LaIrF6 [Fm-3m]; r2SCAN meta-GGA; B/G 3.18; compressional wave velocity 5.13 km s⁻¹; transverse acoustic velocity 2.41 km s⁻¹; mean acoustic wave velocity 2.72 km s⁻¹; Debye temperature (ΘD) 297 K; theoretical minimum κL 0.75 W/(m K)
Na10YbSn12 [I-43m, no. 217]; r2SCAN meta-GGA; B/G 1.93; compressional wave velocity 3.05 km s⁻¹; transverse acoustic velocity 1.69 km s⁻¹; mean acoustic wave velocity 1.88 km s⁻¹; Debye temperature (ΘD) 179 K; theoretical minimum κL 0.37 W/(m K)
ScMg3Pd12 [P4/mmm, no. 123]; r2SCAN meta-GGA (remark: metallic, and in good metals electrons carry most of the heat); B/G 3.28; compressional wave velocity 4.67 km s⁻¹; transverse acoustic velocity 2.18 km s⁻¹; mean acoustic wave velocity 2.45 km s⁻¹; Debye temperature (ΘD) 294 K; theoretical minimum κL 0.81 W/(m K)
Y6SbP3S2 [C2/m]; r2SCAN meta-GGA (remark: metallic, and in good metals electrons carry most of the heat); B/G 1.48; compressional wave velocity 5.82 km s⁻¹; transverse acoustic velocity 3.47 km s⁻¹; mean acoustic wave velocity 3.84 km s⁻¹; Debye temperature (ΘD) 399 K; theoretical minimum κL 0.86 W/(m K)
Au6GaSn [R-3]; r2SCAN meta-GGA (remark: metallic, and in good metals electrons carry most of the heat); B/G 5.94; compressional wave velocity 2.92 km s⁻¹; transverse acoustic velocity 1.08 km s⁻¹; mean acoustic wave velocity 1.23 km s⁻¹; Debye temperature (ΘD) 138 K; theoretical minimum κL 0.40 W/(m K)
Ca(HF2)2 [Fddd, no. 70]; r2SCAN meta-GGA; B/G 2.50; compressional wave velocity 5.94 km s⁻¹; transverse acoustic velocity 3.03 km s⁻¹; mean acoustic wave velocity 3.40 km s⁻¹; Debye temperature (ΘD) 462 K; theoretical minimum κL 1.4 W/(m K)
half-Heusler VCoSn [F-43m]; r2SCAN meta-GGA; B/G 2.57; compressional wave velocity 5.59 km s⁻¹; transverse acoustic velocity 2.83 km s⁻¹; mean acoustic wave velocity 3.17 km s⁻¹; Debye temperature (ΘD) 375 K; theoretical minimum κL 0.99 W/(m K)
SrNiAgGe [P4/nmm, no. 129]; r2SCAN meta-GGA (remark: metallic, and in good metals electrons carry most of the heat); B/G 3.17; compressional wave velocity 3.40 km s⁻¹; transverse acoustic velocity 1.60 km s⁻¹; mean acoustic wave velocity 1.80 km s⁻¹; Debye temperature (ΘD) 192 K; theoretical minimum κL 0.47 W/(m K)